r2SCAN+rVV10 shifted to the HSE06 gap run on K2PaU2Se6 (space group C2/m) finished: refractive index at long wavelengths = 2.89, electronic permittivity = 8.38, refractive index at 589 nm = 2.04, birefringence at long wavelengths = 0.983, birefringence at 589 nm = 0.405, onset of direct absorption at 1 per μm = 0.96 eV
r2SCAN meta-GGA run on Cu6Zn3As4S12 (space group R3), self-trapped hole polaron (remark: no self-trapped carrier was found) finished: trapping energy = 0.00 eV
r2SCAN+rVV10 run on K2BePo2 (space group Ibam) finished: energy above hull = 0.0 meV/atom, cohesive energy = 2.88 eV/atom, density = 4.83 g/cm³, formation energy with spin-orbit coupling = -0.663 eV/atom
r2SCAN meta-GGA run on BaSi2 (space group P6/mmm), Ba-site Cs (Cs_{Ba}), with 6.25% cesium finished: lattice constant a = 4.116 Å, lattice constant c = 5.220 Å, mean distance from the doped site to its 12 nearest neighbours = 3.622 Å, change in volume per atom = 1.367 %
r2SCAN+rVV10 run on PtGeS4 (space group C2/m), at 300 K finished: lattice thermal conductivity = 23 W/(m K), isotopically pure lattice thermal conductivity = 24 W/(m K), lattice thermal conductivity in 100 nm grains = 11 W/(m K), lattice thermal diffusivity = 12 mm²/s, isochoric heat capacity = 1.87 MJ/(m³ K), heat capacity weighted anharmonic linewidth percent of frequency = 0.72
r2SCAN+rVV10 run on RbCdScS3 (space group P21/m) finished: electron effective mass = 1.00 m_e
HLE16 run on ordered MgS0.5Te0.5 (space group I-42d) finished: calculated smallest direct gap = 3.572 eV
r2SCAN+rVV10 run on film of Pm-3m ScPt(110) on Pm-3m HfRu(110) finished: work of separation = 4.04 J/m², shortest distance across = 2.76 Å, contact potential = -0.79 eV
r2SCAN meta-GGA run on YPd2Ge (010) surface (space group Pnma), YGe termination above Pd and, on the other side, Pd termination above Pd finished: mean surface energy = 1.53 J/m², mean tensile surface stress averaged over directions = 1.0 N/m
HSE06 hybrid DFT run on TlCu2TaS4 (space group Ama2) finished: calculated least direct gap = 2.78 eV, calculated band gap with spin-orbit coupling = 2.46 eV, calculated least direct gap with spin-orbit coupling = 2.48 eV
r2SCAN+rVV10 run on Ca5Al2Sb6 (space group Pbam), T = 600 K finished: lattice thermal conductivity = 1.0 W/(m K), isotopically pure lattice thermal conductivity = 1.0 W/(m K), lattice thermal conductivity in 100 nm grains = 0.85 W/(m K), lattice thermal diffusivity = 0.72 mm²/s, isochoric heat capacity = 1.41 MJ/(m³ K), heat capacity weighted anharmonic linewidth percent of frequency = 3.8
WC run on Mo2RuCu (space group Fm-3m) finished: density of states within about 0.2 eV of the Fermi level = 1.358 states/eV per atom, mean Fermi velocity = 3.075 10⁵ m/s
PET-OMAD-S (machine-learned potential) run on Ti2PdRh5 (space group I4/mmm) finished: bulk modulus = 234 GPa
r2SCAN meta-GGA run on Zr5CoRu4 (space group P4/mmm) finished: interband ε2 (3 eV) = 20, interband ε2 (5 eV) = 14
HSE06 hybrid DFT run on PbGe2Cl6 (space group C2/m), -1% strain applied along the [100] axis finished: calculated band gap = 3.68 eV
r2SCAN+rVV10 run on RbInBr3 (space group P-3) finished: shear modulus = 6.4 GPa, Young's modulus = 16.9 GPa, Poisson ratio = 0.31, density = 4.12 g/cm³, hydrostatic bulk modulus = 15.1 GPa, universal anisotropy index = 1.4
r2SCAN meta-GGA run on La15Ni20P20O10N (space group I4/m), spin polarisation off finished: calculated band gap = 0.00 eV
r2SCAN meta-GGA run on Ca2ZrF8 (space group I-42m) (remark: signs depend on the cell's orientation) finished: second-harmonic coefficient (d14) = 0.05 pm/V
r2SCAN meta-GGA run on BaAg6Ga2 (space group P4/mmm) finished: interband ε2 (3 eV) = 5.5, interband ε2 (5 eV) = 4.0
r2SCAN meta-GGA run on ScRhAu2 (space group I-4m2) finished: formation energy = -0.67 eV/atom
HSE06+SOC run on GeAsP (space group P21), holes finished: highest power factor over relaxation time (300 K) = 19 ×10¹⁰ W/(m K² s), highest power factor over relaxation time (600 K) = 50 ×10¹⁰ W/(m K² s), highest power factor over relaxation time (900 K) = 83 ×10¹⁰ W/(m K² s)
MACE-MPA-0 (machine-learned potential) run on NbRuIr2 (space group P4/mmm) finished: bulk modulus = 339 GPa
r2SCAN meta-GGA run on CuCrTaS4 (space group Imma) finished: elastic constant (C11) = 166 GPa, elastic constant (C12) = 68.3 GPa, elastic constant (C13) = 70.9 GPa, elastic constant (C22) = 168 GPa, elastic constant (C23) = 80.2 GPa, elastic constant (C33) = 149 GPa
HSE06 with spin-orbit coupling run on BiInTe2 (space group R-3m) finished: band gap by HSE06 with spin-orbit coupling = 0.15 eV, inversion energy by HSE06 (negative if inverted) = 0.63 eV
HSE06 hybrid DFT run on spinel MgTi2S4 (space group Fd-3m) finished: calculated band gap = 0.86 eV
r2SCAN+U run on Fe5O7 (space group F-43m) finished: volume = 13.1 Å³/atom
DFT (PBEsol) run on Y6HfTiO2 (space group P4/mmm), 1 + 1 superlattice finished: formation energy = -1.10 eV/atom
r2SCAN meta-GGA run on BaPdCuAl (space group R3m) finished: electrons per atom (filled shells, Al 3p) = 2.6, band centre from the Fermi level (filled shells, Al 3p) = -2.54 eV
r2SCAN meta-GGA run on ZrRhSb (space group F-43m), at 600 K finished: frequency below which heat is carried in 100 nm grains (50%) = 100 cm-1, frequency below which heat is carried in 100 nm grains (90%) = 166 cm-1
r2SCAN+rVV10 run on Sc3AsTe3 (space group Pm-3m) finished: volume = 26.4 Å³/atom
vdW-DF-cx run on LiFeI4 (space group P2/m), opposite spins on successive (100) layers (remark: doubtful: a label or description may not fit the structure that was computed) finished: largest spin moment on one atom = 3.465 μB
HSE06 hybrid DFT run on Rb2SrTa2O7 (space group I4/mmm) finished: calculated band gap = 3.61 eV